Simulation summary

CoIr7 (space group Fm-3m) | DFT (r2SCAN) | shear modulus: 215 GPa | Young's modulus: 534 GPa
Sc<sub>6</sub>CoCu<sub>5</sub> (space group Immm) | DFT (r2SCAN) | shear modulus: 45 GPa
Rh<sub>3</sub>Zn<sub>2</sub>Si (space group Cmmm) | DFT (r2SCAN) | shear modulus: 94.0 GPa | Young's modulus: 246 GPa | Poisson ratio: 0.31 | density: 9.98 g/cm³ | hydrostatic bulk modulus: 215 GPa | universal anisotropy index: 0.05
Ca<sub>2</sub>YGa<sub>6</sub> (space group P6/mmm) | DFT (r2SCAN) | shear modulus: 48.0 GPa | Young's modulus: 114 GPa | Poisson ratio: 0.19 | density: 4.91 g/cm³ | hydrostatic bulk modulus: 57.8 GPa | universal anisotropy index: 0.55
SrAu2Zn2In (space group P-3m1) | DFT (r2SCAN) | shear modulus: 28.8 GPa | Young's modulus: 75.8 GPa | Poisson ratio: 0.32 | density: 9.31 g/cm³ | hydrostatic bulk modulus: 64.6 GPa | universal anisotropy index: 0.45
ordered Sr<sub>0.5</sub>Ca<sub>0.5</sub>YSc<sub>2</sub>Si<sub>2</sub>S<sub>2</sub> (space group P2<sub>1</sub>/m) | DFT (r2SCAN) | shear modulus: 59 GPa | Young's modulus: 144 GPa
InZrTe (space group P4/nmm) | DFT (r2SCAN) | shear modulus: 49 GPa | Young's modulus: 124 GPa
Ca<sub>4</sub>PdAu<sub>3</sub> (space group Pmm2) | DFT (r2SCAN) | shear modulus: 22.3 GPa | Young's modulus: 58.8 GPa | Poisson ratio: 0.32 | density: 7.19 g/cm³ | hydrostatic bulk modulus: 52.5 GPa | universal anisotropy index: 0.43
BaCa2WN4 (space group Pmn21) | DFT (r2SCAN) | shear modulus: 26.1 GPa | Young's modulus: 70.8 GPa | Poisson ratio: 0.36 | density: 5.15 g/cm³ | hydrostatic bulk modulus: 77.2 GPa | universal anisotropy index: 1.4
ZnAl2TiN4 (space group Pmn21) | DFT (r2SCAN) | shear modulus: 91 GPa | Young's modulus: 235 GPa
PdCrS<sub>2</sub> (space group P6<sub>3</sub>/mmc) | DFT (r2SCAN) | shear modulus: 46.6 GPa | Young's modulus: 119 GPa | Poisson ratio: 0.27 | density: 5.66 g/cm³ | hydrostatic bulk modulus: 74.3 GPa | universal anisotropy index: 2.4
BaAlGeH (space group P3m1) | DFT (r2SCAN) | shear modulus: 40.6 GPa | Young's modulus: 96.1 GPa | Poisson ratio: 0.18 | density: 4.59 g/cm³ | hydrostatic bulk modulus: 48.9 GPa | universal anisotropy index: 0.82
chalcopyrite AgInS2 (space group I-42d) | DFT (r2SCAN) | shear modulus: 15 GPa | Young's modulus: 41 GPa
CaVMoO<sub>6</sub> (space group Cc) | r2SCAN+U | shear modulus: 49.2 GPa | Young's modulus: 128 GPa | Poisson ratio: 0.30 | density: 4.17 g/cm³ | hydrostatic bulk modulus: 97.2 GPa | universal anisotropy index: 0.94
Ba<sub>4</sub>Ir<sub>3</sub>NbO<sub>12</sub> (space group R-3m) | DFT (r2SCAN) | shear modulus: 55.4 GPa | Young's modulus: 148 GPa | Poisson ratio: 0.33 | density: 8.48 g/cm³ | hydrostatic bulk modulus: 145 GPa | universal anisotropy index: 0.55
Ba<sub>8</sub>SrB<sub>6</sub>N<sub>12</sub> (space group Pm-3m) | DFT (r2SCAN) | shear modulus: 28.8 GPa | Young's modulus: 75.6 GPa | Poisson ratio: 0.31 | density: 4.65 g/cm³ | hydrostatic bulk modulus: 67.8 GPa | universal anisotropy index: 0.54